Q: What does DFT (r2SCAN) give for the Mo/GaSb(100) metal-semiconductor junction?
A: The interface energy is 1.24 J/m².

Q: What does DFT (r2SCAN) give for trigonal silver thioaluminate in P3m1, No. 156?
A: The electrons per atom (filled shells, Ag 4d) is 9.8, the band centre from the valence band top (filled shells, Ag 4d) is -3.01 eV, the electrons per atom (filled shells, Al 3p) is 1.7, the electrons per atom (filled shells, S 3p) is 4.8 and the band centre from the valence band top (filled shells, S 3p) is -2.77 eV.

Q: What does r2SCAN+rVV10 with HSE06 band edges give for a HoMg(110)/BP(110) stack (remark: this method failed a lab check: a barrier's change between two metals on one substrate; 4f levels left out)?
A: The electron barrier is 1.34 eV and the hole barrier is 0.613 eV.

Q: What does PET-OMat-S+D3(BJ) (machine-learned potential) give for HfSSe in C2/m (at 1.5 GPa)?
A: The volume is 22.2 Å³/atom.

Task: estimate the r2SCAN+rVV10 result for triclinic C9H18N2O3S in P-1, No. 2.
Answer: field gradient Vzz (S) -0.81 ×10²¹ V/m², field gradient's asymmetry (S) 0.70, quadrupole coupling size (S) 1.35 MHz and highest NQR line (S) 0.730 MHz

Task: estimate the DFT (r2SCAN) result for tetragonal BaNd2PtO5 in P4/mbm, No. 127 (at 600 kelvin).
Answer: lattice thermal conductivity 1.7 W/(m K), isotopically pure lattice thermal conductivity 1.7 W/(m K), lattice thermal conductivity in 100 nm grains 1.6 W/(m K), lattice thermal diffusivity 0.67 mm²/s, isochoric heat capacity 2.60 MJ/(m³ K) and heat capacity weighted anharmonic linewidth percent of frequency 6.7

Task: estimate the DFT (r2SCAN) result for rhombohedral CsLuO2 in R-3m, No. 166.
Answer: hole mass (harmonic mean over directions) 1.151 m_e

Q: What does r2SCAN+rVV10 give for monoclinic Y3HfSb4 in P2/c, No. 13?
A: The mean Bader charge (Y) is 1.70 e, the mean Bader charge (Hf) is 1.63 e and the mean Bader charge (Sb) is -1.68 e.

Q: What does DFT (r2SCAN) give for monoclinic Pt2CoNi3Cu6 in Cm, No. 8?
A: The density is 11.59 g/cm³, the mean distance to the nearest neighbour is 2.477 Å, the lattice constant a is 5.221 Å, the lattice constant b is 8.470 Å, the lattice constant c is 6.649 Å and the β of the conventional cell is 101.3 °.

Q: What does r2SCAN+rVV10 give for triclinic C11H14ClNO in P-1, No. 2?
A: The field gradient Vzz (O) is -14.5 ×10²¹ V/m², the field gradient's asymmetry (O) is 0.42, the quadrupole coupling size (O) is 8.97 MHz, the highest NQR line (O) is 2.61 MHz, the field gradient Vzz (N) is -7.33 ×10²¹ V/m² and the field gradient's asymmetry (N) is 0.26.

Q: What does DFT (r2SCAN) give for a Sb_{Al} center in zinc blende aluminium nitride (1-in-27 replacement)?
A: The substitution energy is 8.01 eV.

Task: estimate the DFT (r2SCAN) result for hexagonal Zr5Si3P in P63/mcm, No. 193.
Answer: bulk modulus 138 GPa

Task: estimate the DFT (r2SCAN) result for PbZrO4 in I41md (remark: signs depend on the cell's orientation).
Answer: piezoelectric strain coefficient (d15) -2.0 pC/N, piezoelectric strain coefficient (d31) 0.7 pC/N and piezoelectric strain coefficient (d33) -1.7 pC/N

Q: What does hybrid DFT (HSE06) give for forsterite (dimagnesium silicate) in Pnma, No. 62?
A: The theoretical least direct gap is 6.73 eV.
Experimentally, it has a band gap of 8.8 eV (forsterite, olivine, approximate).

Q: What does hybrid DFT (HSE06) give for tetragonal Li8Te3S in I4/mmm, No. 139?
A: The theoretical least direct gap is 3.22 eV.

Task: estimate the hybrid DFT (HSE06) result for a Cr_{Hf} center in tetragonal HfZr3O8 in I-42m, No. 121.
Answer: zero phonon line (electron capture at charge 0) 3.50 eV, relaxation energy (electron capture at charge 0) 2.03 eV, mean phonon energy (electron capture at charge 0) 61 meV, lower bound on the Huang Rhys factor (electron capture at charge 0) 33.4, classical barrier to nonradiative capture (electron capture at charge 0) 0.27 eV and emission peak if radiative (electron capture at charge 0) 1.47 eV

Task: estimate the hybrid DFT (HSE06) result for monoclinic Nb8NiRu3 in C2/m, No. 12.
Answer: theoretical band gap 0.00 eV

Task: estimate the r2SCAN+rVV10 with HSE06 band edges result for Cu2CdSnTe4(001)/CdZnTe2(001) [zincblende (100)].
Answer: valence offset (film less substrate) -0.126 eV and conduction offset (film less substrate) -1.14 eV

Q: What does hybrid DFT (HSE06) give for Ti_{i} migration in fluorite-type calcium difluoride (q=+2, unpaired electrons: 2)?
A: The migration barrier (in all three dimensions) is 3.39 eV.

Q: What does DFT (r2SCAN) give for monoclinic Ti2V4Ga3N3 in C2/c, No. 15?
A: The field gradient Vzz (Ti) is 0.46 ×10²¹ V/m², the field gradient's asymmetry (Ti) is 0.08, the quadrupole coupling size (Ti) is 2.75 MHz and the highest NQR line (Ti) is 0.589 MHz.

Q: What does r2SCAN+U give for monoclinic Fe5O(PO4)3 in P21/m, No. 11?
A: The mean Bader basin volume (Fe) is 10.4 Å³, the mean Bader basin volume (P) is 2.8 Å³ and the mean Bader basin volume (O) is 14.6 Å³.

Q: What does DFT (r2SCAN) give for orthorhombic La3Ir4P4 in Immm, No. 71?
A: The unscreened plasma energy of free electrons is 2.25 eV, the least unscreened plasma energy over polarisations is 1.78 eV, the lowest plasmon is 15.96 eV, the sunlight absorbed by an opaque piece is 54 %, the daylight through a 10 nm film is 25 % and the width of hyperbolic range is 0.00 eV.

Task: estimate the DFT (r2SCAN) result for a (001) slab of monoclinic AgCr5S8 in P21/m, No. 11 (top layer Ag, then 2 S, from the bulk band edges).
Answer: surface electron affinity 3.94 eV

Task: estimate the DFT (r2SCAN) result for orthorhombic Ti5Ir6Cu in Immm, No. 71.
Answer: field gradient Vzz (Cu) 0.21 ×10²¹ V/m², field gradient's asymmetry (Cu) 0.33, quadrupole coupling size (Cu) 1.11 MHz and highest NQR line (Cu) 0.565 MHz

Q: What does DFT (PBEsol) give for monoclinic CoInSi in P21/m, No. 11?
A: The bulk modulus is 129 GPa.

Q: What does DFT (r2SCAN) give for orthorhombic Y2AuGa3 in Fmmm, No. 69?
A: The interband ε2 (3 eV) is 11 and the interband ε2 (5 eV) is 9.9.

Q: What does DFT (r2SCAN) give for cubic Ba2CaSeO6 in Fm-3m, No. 225?
A: The elastic constant (C11) is 229 GPa, the elastic constant (C12) is 70.7 GPa and the elastic constant (C44) is 72.5 GPa.

Task: estimate the DFT (r2SCAN) result for trigonal Sb5Te4 in P-3m1, No. 164.
Answer: root-mean-square Fermi velocity 6.71 10⁵ m/s, plasma frequency along a 4.39 eV, plasma frequency along b 4.39 eV and plasma frequency along c 3.06 eV

Task: estimate the DFT (r2SCAN) result for HfTiZn2 in Fm-3m.
Answer: absorption of a small sphere in water (400 to 700 nm) 14 μm²/μm³ and absorption of a small sphere in water (700 to 1350 nm) 4.4 μm²/μm³

Task: estimate the DFT (PBEsol) result for a neutral Sn-on-Se antisite (site 4 of 6) in a sheet of TiSnSSe3 (36-atom cell) (remark: doubtful).
Answer: work function 5.21 eV

Q: What does hybrid DFT (HSE06) give for MgMn8Si10O30 in P1?
A: The sizes of the largest moments within atomic spheres (Mn) is 4.28 μB.

Q: What does DFT (r2SCAN) give for the Mg_{Zn}-F_{i} complex in monoclinic indium gallium zinc oxide in P2/m, No. 10 (ordered alloy structure) (remark: Mg_Zn–F_i(+1) can rearrange into a lower defect; Mg_Zn–F_i can rearrange into a lower defect; the host may rearrange around Mg_Zn–F_i(+1); F_i(+1) can rearrange into a lower defect; F_i can rearrange into a lower defect)?
A: The binding energy (positive if they attract) (Mg_Zn(0) + F_i(+1) → Mg_Zn–F_i(+1)) is 0.27 eV.